Calculated properties

Zn3TeS2 (Cc, monoclinic), Zn-site vacancy, at (0.04, 0.24, 0.5), Wyckoff 4a by r²SCAN with HSE06 band edges => spectral width of the emission at room temperature (e⁻ capture, initial q = -1) 0.36 eV
ordered In0.875Ga0.125P (F-43m, cubic), O-for-P substitution, on the 16e position, fractional coordinates 0.88, 0.88, 0.88 by r²SCAN+rVV10 with HSE06 band edges => FWHM at room temperature of the luminescence from hole capture by a centre of charge 0 0.20 eV
YIn3S6 (P2_1/m, monoclinic), In-on-S antisite defect, on the 2e position, fractional coordinates 0.1, 0.25, 0.45 by r²SCAN with HSE06 band edges (remark: further charges may be stable; From another starting structure this defect rearranged the whole cell, so a lower form exists, its energies are upper limits, and its levels may be wrong) => FWHM at room temperature of the luminescence from hole capture by a centre of charge +2 0.38 eV
LiNbO3-type magnesium titanium trioxide, Co-for-Mg substitution by r²SCAN with HSE06 band edges (remark: further charges may be stable) => spectral width of the emission at room temperature (e⁻ capture, initial q = +2) 0.56 eV
strontium orthogermanate (Fddd, orthorhombic), Ge-site vacancy by r²SCAN with HSE06 band edges (remark: further charges may be stable) => spectral width of the emission at room temperature (e⁻ capture, initial q = +1) 0.79 eV
Cu2TiSe3 (C2/m, monoclinic), Fe-for-Cu substitution, atomic position 4i: 0.04, 0, 0.16 by r²SCAN with HSE06 band edges => spectral width of the emission at room temperature (e⁻ capture, initial q = +1) 0.22 eV
BeSiAsP (I212121), Cr on Be's site by r²SCAN with HSE06 band edges => spectral width of the emission at room temperature (e⁻ capture, initial q = +1) 0.19 eV
Y2ZnO4 (C2/m, monoclinic), O-site vacancy, atomic position 4i: 0.08, 0, 0.65 by r²SCAN with HSE06 band edges (remark: further charges may be stable) => FWHM at room temperature of the luminescence from hole capture by a centre of charge +1 0.66 eV
ordered InAs0.25P0.75 (P-43m, cubic), Ge-for-P substitution by HSE06 => spectral width of the emission at room temperature (e⁻ capture, initial q = 0) 0.28 eV
trigonal potassium germanium fluoride, O-for-F substitution by r²SCAN with HSE06 band edges => FWHM at room temperature of the luminescence from hole capture by a centre of charge -1 0.85 eV
Ba3Si2B6O16 (P-1, triclinic), Al-for-Si substitution by r²SCAN with HSE06 band edges (remark: further charges may be stable) => spectral width of the emission at room temperature (e⁻ capture, initial q = 0) 0.88 eV
fluorite calcium difluoride, native F interstitial by HSE06 => spectral width of the emission at room temperature (e⁻ capture, initial q = 0) 0.91 eV
CuP10 (P-1), S on P's site, site 2i at 0.25 0.91 0.55 by r²SCAN+rVV10 with HSE06 band edges => FWHM at room temperature of the luminescence from hole capture by a centre of charge 0 0.41 eV
YWN3 (P21/m), O on N's site, site 2e at 0.07 0.25 0.65 by r²SCAN with HSE06 band edges (remark: further charges may be stable) => FWHM at room temperature of the luminescence from hole capture by a centre of charge 0 0.47 eV
rhombohedral tetraaluminium tricarbide (R-3m, rhombohedral), Al-on-C antisite defect, at (0, 0, 0), Wyckoff 3a by r²SCAN with HSE06 band edges (remark: further charges may be stable) => FWHM at room temperature of the luminescence from hole capture by a centre of charge -1 0.45 eV
CuAlCl4 (P-42c), Al on Cu's site by r²SCAN with HSE06 band edges (remark: further charges may be stable) => spectral width of the emission at room temperature (e⁻ capture, initial q = +1) 0.69 eV